Simulation summary

We ran r²SCAN on monoclinic Ir<sub>2</sub>Mn<sub>2</sub>Rh<sub>3</sub> [C2/m, #12] and found that its E_above_hull is 40 meV atom⁻¹, its cohesive energy (E<sub>coh</sub>) is 5.53 eV per atom, its electronic DOS g(E<sub>F</sub>) is 0.84 per eV per atom, its bare Sommerfeld coefficient is 13.86 mJ/(mol K²), its crystallographic density D<sub>x</sub> is 13.8 g/cm³ and its spin-orbit-corrected formation energy per atom is -0.241 eV per atom.
When orthorhombic MgPRu<sub>2</sub> [Cmcm, #63] is calculated with r²SCAN, the E_above_hull is 14 meV atom⁻¹, the cohesive energy (E<sub>coh</sub>) is 4.93 eV per atom, the electronic DOS g(E<sub>F</sub>) is 0.43 per eV per atom, the bare Sommerfeld coefficient is 4.08 mJ/(mol K²) and the crystallographic density D<sub>x</sub> is 7.48 g/cm³.
We ran r²SCAN on orthorhombic Au<sub>5</sub>Sc<sub>6</sub>Zn [Cmmm, #65] and found that its E_above_hull is 0.0 meV atom⁻¹, its cohesive energy (E<sub>coh</sub>) is 4.35 eV per atom, its electronic DOS g(E<sub>F</sub>) is 0.58 per eV per atom, its bare Sommerfeld coefficient is 16.6 mJ/(mol K²), its crystallographic density D<sub>x</sub> is 9.48 g/cm³ and its spin-orbit-corrected formation energy per atom is -0.823 eV per atom.
When orthorhombic Cu<sub>4</sub>TiZn [Pmmm, #47] is calculated with r²SCAN, the E_above_hull is 59 meV atom⁻¹, the cohesive energy (E<sub>coh</sub>) is 3.69 eV per atom, the electronic DOS g(E<sub>F</sub>) is 0.47 per eV per atom, the bare Sommerfeld coefficient is 6.60 mJ/(mol K²) and the crystallographic density D<sub>x</sub> is 8.07 g/cm³.
We ran PBEsol+DMFT on tetragonal Au<sub>4</sub>Rh<sub>5</sub> [I4/mmm, #139] and found that its electronic specific heat coefficient is 55.287 mJ/(mol K²).
When orthorhombic ClErS [Pmmn, #59] is calculated with r2SCAN+rVV10, the 50 K vibrational entropy is 14.1 J/(mol K), the 100 K vibrational entropy is 37.5 J/(mol K), the 200 K vibrational entropy is 76.2 J/(mol K), the 298 K vibrational entropy is 103.2 J/(mol K), the 600 K vibrational entropy is 153.3 J/(mol K) and the 1000 K vibrational entropy is 191.1 J/(mol K).
We ran PBEsol+DMFT on hexagonal InMo<sub>3</sub>O<sub>9</sub> [P6mm, #183] (+3.6% [0001] uniaxial strain) and found that its electronic specific heat coefficient is 35.80 mJ/(mol K²).
When monoclinic Ca<sub>8</sub>RhZn<sub>2</sub> [C2/m, #12] is calculated with r²SCAN, the E_above_hull is 57 meV atom⁻¹, the cohesive energy (E<sub>coh</sub>) is 2.43 eV per atom, the electronic DOS g(E<sub>F</sub>) is 0.95 per eV per atom, the bare Sommerfeld coefficient is 24.5 mJ/(mol K²) and the crystallographic density D<sub>x</sub> is 2.75 g/cm³.
When tetragonal O<sub>4</sub>Pd<sub>2</sub>Pr [I4<sub>1</sub>/a, #88] is calculated with r²SCAN, the E_above_hull is 0.0 meV atom⁻¹, the electronic DOS g(E<sub>F</sub>) is 0.55 per eV per atom, the bare Sommerfeld coefficient is 9.10 mJ/(mol K²), the crystallographic density D<sub>x</sub> is 7.78 g/cm³ and the net magnetisation without the 4f contribution is 0.31 μB per formula unit.
We ran r²SCAN on cubic F<sub>3</sub>InZn [Pm-3m, #221] and found that its isochoric heat capacity C<sub>V</sub> at T = 50 K is 43.0 J/(mol K), its isochoric heat capacity C<sub>V</sub> at T = 100 K is 78.5 J/(mol K), its isochoric heat capacity C<sub>V</sub> at T = 200 K is 107.0 J/(mol K), its isochoric heat capacity C<sub>V</sub> at T = 298 K is 115.5 J/(mol K), its isochoric heat capacity C<sub>V</sub> at T = 600 K is 122.5 J/(mol K) and its isochoric heat capacity C<sub>V</sub> at T = 1000 K is 124.0 J/(mol K).
We ran r2SCAN with the coupling to phonons on hexagonal Si<sub>3</sub>Y<sub>5</sub> [P6<sub>3</sub>/mcm, #193] and found that its r2SCAN electronic specific heat coefficient γ, including any spin-orbit correction is 12.76 mJ/(mol K²). Measurements on Si3Y5 (P63/mcm) find a Sommerfeld coefficient of 22.16 mJ/(mol K²) (low-temperature specific heat).
We ran r²SCAN on CuIn2AsS2 [I-4m2] and found that its isochoric heat capacity C<sub>V</sub> at T = 50 K is 51.0 J/(mol K), its isochoric heat capacity C<sub>V</sub> at T = 100 K is 93.6 J/(mol K), its isochoric heat capacity C<sub>V</sub> at T = 200 K is 129.0 J/(mol K), its isochoric heat capacity C<sub>V</sub> at T = 298 K is 139.8 J/(mol K), its isochoric heat capacity C<sub>V</sub> at T = 600 K is 147.0 J/(mol K) and its isochoric heat capacity C<sub>V</sub> at T = 1000 K is 148.8 J/(mol K).
When orthorhombic Ga<sub>2</sub>Pd<sub>3</sub>Pt<sub>3</sub> [Pmmm, #47] is calculated with r²SCAN, the E_above_hull is 41 meV atom⁻¹, the cohesive energy (E<sub>coh</sub>) is 4.83 eV per atom, the electronic DOS g(E<sub>F</sub>) is 0.87 per eV per atom, the bare Sommerfeld coefficient is 16.40 mJ/(mol K²), the crystallographic density D<sub>x</sub> is 14.66 g/cm³ and the spin-orbit-corrected formation energy per atom is -0.442 eV per atom.
We ran r2SCAN+DMFT at 600 K with a fixed double counting on orthorhombic CoPTi [Pnma, #62] and found that its magnetic-ion contribution to the states at the poorer edge of the DMFT gap (0 if there is no gap or a wide band sets it) is 0.00 % and its electronic heat capacity coefficient by DMFT is 1.05 mJ/(mol K²).
We ran r²SCAN on Rh8Pt2Sn [C2/m] and found that its E_above_hull is 34 meV atom⁻¹, its cohesive energy (E<sub>coh</sub>) is 5.39 eV per atom, its electronic DOS g(E<sub>F</sub>) is 1.26 per eV per atom, its bare Sommerfeld coefficient is 32.6 mJ/(mol K²), its crystallographic density D<sub>x</sub> is 13.88 g/cm³ and its spin-orbit-corrected formation energy per atom is -0.107 eV per atom.
We ran r²SCAN on tetragonal HoOs<sub>2</sub>Si<sub>2</sub> [I4/mmm, #139] (remark: 4f levels left out) and found that its E_above_hull is 0.0 meV atom⁻¹, its electronic DOS g(E<sub>F</sub>) is 0.51 per eV per atom, its bare Sommerfeld coefficient is 6.00 mJ/(mol K²), its crystallographic density D<sub>x</sub> is 12.1 g/cm³ and its spin-orbit-corrected formation energy per atom is -0.792 eV per atom.